| formula | space group | method | result |
|---|---|---|---|
| TlIrF₆ | R3̄m | r²SCAN | volume of the unit cell (hexagonal axes) 388.6 Å³; number of formula units Z 3 |
| ZrPtGe | P6₃mc | PET-OMAD-S (machine-learned potential) | volume of the unit cell 105.1 Å³; number of formula units Z 2 |
| In₄SeS₄ | C2/m | PET-MAD-S 1.6 (machine-learned potential) | volume of the unit cell (Z = 2) 422.5 Å³ |
| Hf3NbTa4Ge4 | Amm2 | HSE06 | volume of the unit cell (Z = 2) 431.4 Å³ |